We ran DFT (r2SCAN) on AgPt₂Mg₂Sc₅ (P4/mbm) and found that its NN Sc–Pt separation is 2.64 Å, its NN Sc–Ag separation is 2.94 Å and its NN Mg–Pt separation is 3.07 Å. We ran DFT (r2SCAN) on UAs₂ (uranium diarsenide) (Pnma) (+1.2% equibiaxial strain in (100)) and found that its net magnetization is 0.7 Bohr magnetons per atom. We ran DFT (r2SCAN) on CrV (Pm3̄m) and found that its ρ is 7.047 g/cc, its average distance from each atom to its closest neighbor is 2.507 Å, its unit-cell edge length a is 2.895 Å and its ⟨d⟩ from the Cr site to its 8 NNs is 2.507 Å. We ran hybrid DFT (HSE06) on Ni in place of Ti at the interface of C54-TiSi2(311) on Si(111) (1.3×10¹⁴ per cm²) (remark: another sort of site lies lower; the contact is strongly strained; an idealized interface; the same calculation in r2SCAN failed its lab check) and found that its segregation energy E_seg referenced to C54-TiSi₂ bulk (negative = favors interface) is -1.51 eV. When IrRhTiMg (F4̄3m) is calculated with DFT (r2SCAN), the NN Mg–Ir separation is 2.66 Å and the NN Ti–Rh separation is 2.66 Å. We ran DFT (PBEsol) on SnPd₅ (R32) and found that its lowest zone-centre optic mode frequency (negative when imaginary) is 74.62 cm^-1, its ρph(300 K) in the ab plane is 7.405 μΩ·cm, its c-axis resistivity due to electron-phonon scattering at 300 K is 16.06 μΩ·cm, its electron-phonon coupling constant λ is 0.168 and its electron mean free path at 300 K is 12.39 nm. We ran hybrid DFT (HSE06) on InBiS(401̄) surface (C2/m) (top layer Bi, then InS, from the bulk band edges) and found that its surface electron affinity χ is 4.2 eV. We ran DFT (r2SCAN) on ZrNb3Sn2C2 (P3m1) and found that its ε1 at 633 nm is 0.39 and its imaginary part of the relative permittivity at 633 nm is 16. We ran hybrid DFT (HSE06) on an interstitial Pt atom (Ptᵢ) in a-La₂O₃ (average over sites) (remark: this method missed its lab check; a learned potential made the glass) and found that its Et − EV, vertical transition +1 → 0 is 2.78 eV, its vertical defect level below Ec, charge state +1 to 0 is 1.98 eV, its Et − EV, vertical transition 0 → +1 is 0.58 eV, its vertical defect level below Ec, charge state 0 to +1 is 4.18 eV, its Et − EV, vertical transition -1 → 0 is 1.47 eV and its vertical defect level below Ec, charge state -1 to 0 is 3.30 eV. When PdCd₂₄Hg₇Te₃₂ (P2) is calculated with r2SCAN+rVV10, the ρ is 6.26 g/cc, the energy above the convex hull of competing phases is 30 meV per atom, the cohesion energy is 2.31 eV atom⁻¹ and the total DOS at the Fermi energy is 0.00 per eV per atom. When HfSn2S2Se4 (P3m1) is calculated with DFT (LDA), the orientationally averaged effective hole mass (harmonic average) is 0.551 m_0. We ran DFT (r2SCAN) on InRh₆La₁₂ (Im3̄) and found that its mean atomic volume is 29 Å^3/atom. We ran DFT (r2SCAN) on Cd2Si2P3As (C2) and found that its orientationally averaged effective hole mass (harmonic average) is 0.259 m_0. We ran DFT (r2SCAN) on Ga₄Ir₅Ti (P4/mmm) and found that its net magnetization is 0.0 Bohr magnetons per atom. We ran r2SCAN+D4 on Nb₂Zr (P6₃/mmc) and found that its ρ is 7.69 g/cc, its energy above the convex hull of competing phases is 31 meV per atom and its total DOS at the Fermi energy is 1.35 per eV per atom. When InZn₂Y₅ (I4/mcm) is calculated with DFT (r2SCAN), the local magnetic moment on In is 0.04 μB. When ZnSn₂Mg₃O₆ (Pm) is calculated with rVV10, the polycrystalline shear wave velocity is 2.981 km s⁻¹ and the Debye temperature (elastic) is 418.7 K. We ran DFT (r2SCAN) on AgSr₂ (C2/m) and found that its 46 component of the elastic stiffness tensor in Voigt notation is -0.9 GPa. We ran DFT (r2SCAN) on Ga₂Nb₂La (I4/mmm) and found that its Ga–Ga nearest-neighbor distance is 2.61 Å, its NN Nb–Ga separation is 2.76 Å and its NN La–Ga separation is 3.17 Å. When a neutral Pd-on-Nb antisite defect (PdNb) (site 2 of 4) in Pd₃IrNb₄Si₄ (Pm) (24-atom supercell, referenced to the pure elements) is calculated with DFT (LDA) (remark: doubtful: it includes the strain energy of another functional's geometry), the energy of formation is 0.9 eV. When GaK₂SbBr₆ (R3) is calculated with r2SCAN+rVV10 shifted to the HSE06 gap, the refractive index n (λ → ∞) is 2.35, the optical dielectric constant is 5.55, the index of refraction at 589 nm is 2.74, the birefringence in the long-wavelength limit is 0.027, the refractive-index anisotropy at 589 nm is 0.019 and the direct optical absorption onset E_onset at 1 μm⁻¹ is 1.40 eV. We ran r2SCAN+rVV10 on the cubic GaN(110)/TeO₂(101) interface and found that its interface separation energy is 1.11 J m-2, its shortest distance across the interface is 1.91 Å and its interface dipole barrier is 0.586 eV. We ran hybrid DFT (HSE06) on TbIBr₂ (C2/m) (remark: 4f levels left out) and found that its calculated bandgap energy is 4.1 eV. We ran r2SCAN+U on tetragonal lithium manganese(III) oxide and found that its Vzz at the Li nucleus is 0.095 ×10²¹ V/m², its EFG asymmetry (Li) is 0.79, its size of the Li NMR quadrupolar coupling CQ is 0.091 MHz, its Li NQR frequency ν_NQR (highest line) is 0.050 MHz, its Vzz at the Mn nucleus is -1.59 ×10²¹ V/m² and its EFG asymmetry (Mn) is 0.42. We ran DFT (r2SCAN) on ScAlO₃ (scandium aluminate) (P2₁/m) (at a temperature of 600 K) and found that its cubic anharmonicity of the forces at classical thermal amplitudes as a percentage of the harmonic term is 18, its percentage contribution of four-phonon processes to the scattering of heat-carrying phonons is 6 and its wave-like tunneling share of κL in percent is 6. When InZnGeAs₃ (Cm) (at a temperature of 600 K) is calculated with r2SCAN+rVV10, the κph ∥ a is 5.9 W/m·K, the κL,b is 6.9 W/m·K and the lattice thermal conductivity along the c axis is 5.6 W/m·K. When Ir₅RhSc₆ (Cmmm) is calculated with DFT (r2SCAN), the Im ε_inter at ħω = 3 eV is 6.4 and the Im ε_inter at ħω = 5 eV is 20. We ran DFT (PBEsol) on HfAgCsF₆ (P312) (+6.75% shear deformation between [11̄00] and [112̄0]) (remark: without LO-TO splitting) and found that its highest Γ-point phonon frequency is 566 cm^-1. We ran r2SCAN+rVV10 on Sr₂BaAs₂ (P3̄m1) and found that its r.m.s. amplitude of thermal vibration of Ba along the c-axis at T = 298 K is 0.119 Å, its root-mean-square displacement of barium perpendicular to the c axis at 298 K is 0.130 Å, its r.m.s. amplitude of thermal vibration of Sr along the c-axis at T = 298 K is 0.139 Å, its root-mean-square displacement of strontium perpendicular to the c axis at 298 K is 0.113 Å, its r.m.s. amplitude of thermal vibration of As along the c-axis at T = 298 K is 0.129 Å and its root-mean-square displacement of arsenic perpendicular to the c axis at 298 K is 0.111 Å. We ran DFT (r2SCAN) on RbNa2VO4 (I-42m) and found that its E(VB) − E(VB−1) is 0.00 eV. We ran DFT (r2SCAN) on a neutral Ru vacancy in marcasite-type RuTe2 (Pnnm) (Ru-rich) and found that its unrelaxed E_form is 2.11 eV. When Al₄Ag (I4/mmm) is calculated with DFT (PBEsol), the lowest zone-centre optic mode frequency (negative when imaginary) is 67.12 cm^-1.